First-principles data

formula & space group & system & theory & result \\
\hline
Tl$_2$In$_4$Ga$_4$Te$_{19}$ & P$\bar{4}$, #81 & temperature: 600, carriers: electrons, doping: 19 & AMSET, without screening, in r2SCAN with spin-orbit coupling & mobility of electrons at 600 K by AMSET 22 cm²/(V s); Seebeck coefficient with 10¹⁹ electrons per cm³ at 600 K by AMSET -343 μV/K; peak power factor with electrons at 600 K by AMSET 6.9 μW/(cm K²) \\
Sc3GaS6 & R3 & - & AMSET without the carriers' screening of phonons (r2SCAN's bands fitted to HSE06's, with spin-orbit coupling) & mobility of electrons at 600 K by AMSET 5 cm²/(V s); peak power factor with electrons at 600 K by AMSET 9.5 μW/(cm K²); Seebeck coefficient with 10¹⁹ electrons per cm³ at 600 K by AMSET -497 μV/K; peak figure of merit with electrons at 600 K for an assumed lattice 0.45; mobility of electrons at 600 K by AMSET along the second-best axis 6 cm²/(V s); rate at which polar phonons scatter electrons in the pure crystal at 600 K 325.1 per ps \\